Computed values

With DFT-PBEsol, we obtain for ordered In0.75Ga0.25Sb (space group R-3m, no. 166) a unit-cell volume (hexagonal axes, 24 atoms) of 633.2 Å³. Calculations on the zirconium chromium boride ZrCr2B4 (space group Immm, no. 71) with MACE-MPA-0 (machine-learned potential) yield a volume of the conventional unit cell (14 atoms) of 130.5 Å³. With MS2, we obtain for MgRu2CoC (space group P4/mmm) a unit-cell volume (5 atoms) of 60.43 Å³. Calculations on zinc-blende CdTe (space group F-43m) with PET-MAD-S 1.6 (machine-learned potential) yield a unit cell volume (8 atoms) of 281.6 Å³. Calculations on the cesium strontium zinc sulfide Cs2SrZn2S4 (space group C2/m, no. 12) with DFT-PBEsol yield a unit cell volume (Z = 2) of 486.3 Å³. Calculations on Ba2N6BrCl (space group Pm) with DFT-r2SCAN yield a volume of the unit cell of 200.6 Å³ and a number of formula units Z of 1. Calculations on TeSe5 (space group P2, no. 3) with PBE+D3(BJ) yield a unit cell volume (Z = 1) of 153.1 Å³. With DFT-r2SCAN, we obtain for the barium lanthanum manganese sulfide BaLaMn2S5 (space group P4/mmm, no. 123) a unit-cell volume (Z = 1) of 207.2 Å³ and a volume per atom of 23.02 Å³.